{"compound": "ordered La3In0.75Al0.25", "space_group": "#123", "method": "DFT (r2SCAN)", "net magnetic moment [μB/atom]": 0.17}
{"compound": "Ca3Cr2(SeO3)6", "space_group": "R-3c", "method": "r²SCAN+U shifted to the HSE06 gap", "refractive index at 589 nm (across c)": 1.95, "refractive index at 589 nm (along c)": 1.83}